Computed values

formula  space group  method  spin moment of Cr [μB]
Cr7C3  Pnma  vdW-DF3-opt2  0.00